{"formula": "La2YPd2AgIn3", "sg": "Amm2, no. 38", "xc": "r²SCAN", "energy of formation [eV/atom]": -0.8}
{"formula": "Ti2VGa", "sg": "P42/mmc, no. 131", "xc": "r²SCAN", "energy of formation [eV/atom]": -0.3}
{"formula": "YPd4Ga2", "sg": "P42/mnm, no. 136", "xc": "r²SCAN", "energy of formation [eV/atom]": -0.8}
{"formula": "Sr2Cu3ZnGa4", "sg": "P-4m2, no. 115", "xc": "r²SCAN", "energy of formation [eV/atom]": -0.3}
{"formula": "ZnV5(PO4)4", "sg": "C2/m, no. 12", "xc": "r2SCAN+U", "energy of formation [eV/atom]": -2.4}
{"formula": "C12H10Cl3P", "sg": "C2/c, no. 15", "xc": "r2SCAN+rVV10", "energy of formation [eV/atom]": -0.1}
{"formula": "BeAl2Sn2N4", "sg": "P21, no. 4", "xc": "r2SCAN+rVV10", "energy of formation [eV/atom]": -0.8}
{"formula": "La2PtIn8", "sg": "P4/mmm, no. 123", "xc": "r²SCAN", "energy of formation [eV/atom]": -0.6}
{"formula": "Cs2NiF6", "sg": "Fm-3m", "xc": "HSE06", "energy of formation [eV/atom]": -2.4}
{"formula": "HfZrGe2Sb2", "sg": "Imma, no. 74", "xc": "mBEEF", "energy of formation [eV/atom]": -0.6}
{"formula": "ZrPd8Zn2", "sg": "C2/m", "xc": "r²SCAN", "energy of formation [eV/atom]": -0.5}
{"formula": "CeBeH5", "sg": "Imm2, no. 44", "xc": "r²SCAN", "energy of formation [eV/atom]": -0.4}